Computed values

MgSe4W (space group No. 13) was studied in PET-OMAD-S (machine-learned potential), where its unit cell volume (12 atoms) equals 277.4 Å³.

Within r2SCAN meta-GGA, La5TaNbO12 (space group C2) is found to have a unit cell volume of 592.3 Å³, a number of formula units Z of 2 and a volume per atom of 15.59 Å³.

Within r2SCAN meta-GGA, NScSn (space group No. 187) is found to have a unit cell volume (Z = 2) of 105.0 Å³.

InN3ScY (space group No. 156) was studied in rSCAN, where its unit cell volume (Z = 1) equals 77.11 Å³.

Within r2SCAN meta-GGA, Ag10B4Li2PdTi (space group No. 156) is found to have a unit cell volume of 257.2 Å³ and a number of formula units Z of 1.

Within DFT-LDA, PbSi14Sn (space group No. 111) is found to have a unit cell volume of 341.9 Å³, a number of formula units Z of 1 and a volume per atom of 21.37 Å³.

Tl3BiTe4 (space group I4/mmm) was studied in PET-OMat-S (machine-learned potential), where its unit cell volume (Z = 2) equals 550.8 Å³.

Within DFT (PBEsol), Bi2FeO6Sc (space group No. 146) is found to have a unit cell volume (hexagonal axes, Z = 3) of 388.1 Å³ and a volume per atom of 12.94 Å³.

Within r2SCAN meta-GGA, LiBa4Ta3O12 (space group R3m) is found to have a unit cell volume (hexagonal axes, Z = 3) of 839.4 Å³.

HgO4Sn2Zn (space group No. 129) was studied in rVV10, where its unit cell volume equals 264.5 Å³, its number of atoms in the cell equals 16 and its volume per atom equals 16.53 Å³.

SrPbHfTiO6 (space group I-4) was studied in DFT (PBEsol), where its unit cell volume (20 atoms) equals 255.0 Å³.

FeMnSi3 (space group No. 116) was studied in r2SCAN meta-GGA, where its unit cell volume equals 243.6 Å³, its number of formula units Z equals 4 and its volume per atom equals 12.18 Å³.

Ga2Pd6Pt (space group No. 69) was studied in r2SCAN meta-GGA, where its unit cell volume equals 532.8 Å³, its number of formula units Z equals 4 and its volume per atom equals 14.80 Å³.

Ta3NbP4 (space group Cm) was studied in PET-OMAD-S (machine-learned potential), where its unit cell volume equals 239.4 Å³ and its number of atoms in the cell equals 16.

Within DFT (PBEsol), Ca2O9SrTi3 (space group No. 38) is found to have a unit cell volume of 346.9 Å³ and a number of atoms in the cell of 30.

Within DFT (PBEsol), BeSe3Zn2 (space group No. 156) is found to have a unit cell volume (6 atoms) of 123.2 Å³.

AlGa5N6 (space group No. 146) was studied in DFT (PBEsol), where its unit cell volume (hexagonal axes) equals 403.5 Å³ and its number of formula units Z equals 3.

As2Ba3Cs4Sb2Sr (space group No. 42) was studied in PET-OMAD-S+D3(BJ) (machine-learned potential), where its unit cell volume (48 atoms) equals 2064 Å³.

GePb (space group No. 166) was studied in DFT-LDA, where its unit cell volume (hexagonal axes) equals 307.9 Å³ and its number of atoms in the cell equals 12.

F6GaV (space group No. 148) was studied in DFT (PBEsol), where its unit cell volume (hexagonal axes, Z = 3) equals 292.2 Å³.

Within DFT (PBEsol), CHfSeZr (space group No. 187) is found to have a unit cell volume of 125.7 Å³ and a number of atoms in the cell of 8.

TaNb3W4 (space group I4mm) was studied in MS0, where its unit cell volume (16 atoms) equals 264.5 Å³.

Within DFT-LDA, Pb2ZnSSe2 (space group Imm2) is found to have a unit cell volume (12 atoms) of 278.0 Å³.

C5Ge (space group No. 156) was studied in GFN1-xTB (tight binding), where its unit cell volume equals 45.48 Å³ and its number of atoms in the cell equals 6.

Within DFT (PBEsol), TiV2Ru (space group F-43m) is found to have a unit cell volume (16 atoms) of 216.3 Å³.

nickel monosilicide (space group No. 59) was studied in OFR2, where its unit cell volume equals 45.30 Å³, its number of atoms in the cell equals 4 and its volume per atom equals 11.32 Å³.

Within PET-OMat-S (machine-learned potential), HgPbS2 (space group No. 156) is found to have a unit cell volume of 125.7 Å³ and a number of formula units Z of 1.

Within revTPSS, In2CCl2 (space group P-3m1) is found to have a unit cell volume of 105.8 Å³ and a number of formula units Z of 1.

Within r2SCAN meta-GGA, Sc2CuSe (space group Pnma) is found to have a unit cell volume of 307.7 Å³, a number of atoms in the cell of 16 and a volume per atom of 19.23 Å³.

AlHfRhRu (space group No. 216) was studied in r2SCAN meta-GGA, where its unit cell volume (16 atoms) equals 241.4 Å³ and its volume per atom equals 15.09 Å³.

AsClTe (space group No. 156) was studied in HSE06+D3, where its unit cell volume (Z = 1) equals 80.38 Å³.

palladosilicide (palladium silicide) was studied in DFT-LDA, where its unit cell volume equals 122.0 Å³ and its number of atoms in the cell equals 9.